First-principles data

SevenNet-0 (machine-learned potential) predicts that Na<sub>2</sub>SnO<sub>3</sub> (disodium tin trioxide) [C2/c] has a conventional cell volume (24 atoms) of 366.4 Å³.
r²SCAN gives Mg4Pt2PdAu [R-3m] a unit cell volume (hexagonal axes, 24 atoms) of 384.3 Å³.